{"formula": "Co5NiMgO12", "sg": "#1", "xc": "r2SCAN+U+rVV10", "hole effective mass at 7° from the b axis [mₑ]": 3.5, "m* of holes at 12° from the normal to (100) [mₑ]": 5.5}
{"formula": "Fe2Tb2SrO7", "sg": "#136", "xc": "r2SCAN+U", "m_h* (ab plane) [mₑ]": 0.92}
{"formula": "C9H6FeO8", "sg": "#2", "xc": "r2SCAN+rVV10", "hole mass 22° off [101] [mₑ]": 7.7, "hole mass 27° off [1−1−1] [mₑ]": 16}
{"formula": "C10H11NO4", "sg": "#2", "xc": "r2SCAN+rVV10", "hole mass 8° off [1−11] [mₑ]": 2.8, "hole mass 23° off [111] [mₑ]": 5.3, "hole mass 16° off [10−1] [mₑ]": 16}
{"formula": "BaHgSe2O6", "sg": "#148", "xc": "r²SCAN", "m_h* (ab plane) [mₑ]": 5.2, "hole effective mass along the c axis [mₑ]": 1.4}
{"formula": "BiSbO3", "sg": "#148", "xc": "r2SCAN+rVV10", "m_h* (ab plane) [mₑ]": 1.0, "hole effective mass along the c axis [mₑ]": 2.4}
{"formula": "SnAgLiBr4", "sg": "#74", "xc": "r2SCAN+rVV10", "hole effective mass along the c axis [mₑ]": 1.4, "m_h* (∥ a) [mₑ]": 2.0, "hole effective mass along [010] [mₑ]": 3.0}
{"formula": "smithsonite (ZnCO3)", "xc": "r²SCAN", "m_h* (ab plane) [mₑ]": 1.5, "hole effective mass along the c axis [mₑ]": 3.6}